DFT results

| Crystal | Space group | Case | experiment | Theory | Result |
|---|---|---|---|---|---|
| Ta3Lu2N4 | I4/mmm, No. 139 | - | - | r2SCAN, harmonic, at constant volume | lattice specific heat at 298 K in the harmonic approximation (r2SCAN) 181.8 J/(mol K) |
| ScEuSb | I4/mmm, No. 139 | - | - | r2SCAN+rVV10 | convex hull distance ΔE_hull 0.0 meV per atom; cohesive energy 4.18 eV per atom; density of states at the Fermi level 0.62 per eV per atom; unrenormalised electronic heat capacity coefficient 4.35 mJ/(mol K²); ρ 6.28 g/cm^3; heat of formation with spin-orbit effects included -1.046 eV per atom |
| InSrAsO | P63mc, No. 186 | - | - | DFT-r2SCAN | lattice vibrational entropy at 50 K 17.6 J/(mol K); lattice vibrational entropy at 100 K 49.2 J/(mol K); lattice vibrational entropy at 200 K 99.2 J/(mol K); lattice vibrational entropy at 298 K 134.4 J/(mol K); lattice vibrational entropy at 600 K 200.8 J/(mol K); lattice vibrational entropy at 1000 K 250.8 J/(mol K) |
| GaInTiY | F-43m, No. 216 | at the lattice parameters of YScInGa | - | PBEsol+DMFT | γ 28.704 mJ/(mol K²) |
| HgPt4Yb | F-43m, No. 216 | - | - | DFT-r2SCAN | convex hull distance ΔE_hull 0.0 meV per atom; cohesive energy 4.91 eV per atom; density of states at the Fermi level 1.10 per eV per atom; unrenormalised electronic heat capacity coefficient 15.54 mJ/(mol K²); ρ 17.7 g/cm^3; heat of formation with spin-orbit effects included -0.709 eV per atom |
| rock-salt BaTe | Fm-3m | - | standard entropy = 99.6 J/(mol K) (298 K) | DFT-PBEsol | α_V/3 (300 K) 14.70 10⁻⁶/K; Grüneisen constant γ at 300 K 1.455; constant-pressure heat capacity (Cp) at 300 K 50.18 J/(mol K); S(298.15 K) 100.06 J/(mol K) |
| Zn4RuLa2(100) surface | P4/nmm, No. 129 | film thickness 3.5 Å | - | PBEsol+DMFT | γ 6.895 mJ/(mol K²) |
| hcp Au | P63/mmc | - | Au (ccp, Fm-3m): density = 19.32 g/cm³ (293 K); Au (fcc, Fm-3m): cohesive energy = 87.3 kcal/mol, or 3.79 eV per atom (heat of sublimation), Sommerfeld coefficient = 0.75 mJ/(mol K²) | DFT-r2SCAN | convex hull distance ΔE_hull 7 meV per atom; cohesive energy 3.42 eV per atom; density of states at the Fermi level 0.28 per eV per atom; unrenormalised electronic heat capacity coefficient 0.66 mJ/(mol K²); ρ 18.61 g/cm^3; heat of formation with spin-orbit effects included 0.008 eV per atom |
| RhCaSi3 | I4mm, No. 107 | - | - | PBEsol+DMFT | γ 4.695 mJ/(mol K²) |
| MgFePd2 | P4/mmm | - | - | DFT-r2SCAN | convex hull distance ΔE_hull 65 meV per atom; cohesive energy 4.02 eV per atom; density of states at the Fermi level 0.54 per eV per atom; unrenormalised electronic heat capacity coefficient 5.04 mJ/(mol K²); ρ 8.16 g/cm^3 |
| w-BN | P63mc, No. 186 | - | linear thermal expansion coefficient = 2.7 10⁻⁶/K (wurtzite, 296 K), heat capacity = 16.45 J/(mol K) (w-BN, wurtzite, 298.15 K, adiabatic calorimetry); BN (hexagonal, P63/mmc): standard entropy = 14.8 J/(mol K) (298 K) | DFT-PBEsol | α_V/3 (300 K) 1.588 10⁻⁶/K; Grüneisen constant γ at 300 K 0.798; constant-pressure heat capacity (Cp) at 300 K 16.408 J/(mol K); S(298.15 K) 6.774 J/(mol K) |
| SrCu4AsP2 | P4/mmm | - | - | DFT-r2SCAN | convex hull distance ΔE_hull 29 meV per atom; cohesive energy 3.79 eV per atom; density of states at the Fermi level 0.30 per eV per atom; unrenormalised electronic heat capacity coefficient 5.76 mJ/(mol K²); ρ 6.22 g/cm^3 |
| NbYC2 | Pnma, No. 62 | - | - | DFT-r2SCAN | convex hull distance ΔE_hull 46 meV per atom; cohesive energy 6.98 eV per atom; density of states at the Fermi level 0.26 per eV per atom; unrenormalised electronic heat capacity coefficient 2.48 mJ/(mol K²); ρ 6.12 g/cm^3 |
| Sc3GeC | Pm-3m, No. 221 | - | - | DFT-r2SCAN | convex hull distance ΔE_hull 0.0 meV per atom; cohesive energy 5.57 eV per atom; density of states at the Fermi level 0.47 per eV per atom; unrenormalised electronic heat capacity coefficient 5.50 mJ/(mol K²); ρ 4.18 g/cm^3 |
| Te | P3121, No. 152 | - | standard entropy = 11.88 cal/(mol K) (hexagonal) | PET-OMAD-S (machine-learned potential) | S(298.15 K) 48.04 J/(mol K) |
| BiGa5Sr5 | P-6m2, No. 187 | - | - | DFT-r2SCAN | convex hull distance ΔE_hull 69 meV per atom; cohesive energy 2.93 eV per atom; density of states at the Fermi level 0.14 per eV per atom; unrenormalised electronic heat capacity coefficient 3.6 mJ/(mol K²); ρ 5.39 g/cm^3; heat of formation with spin-orbit effects included -0.614 eV per atom |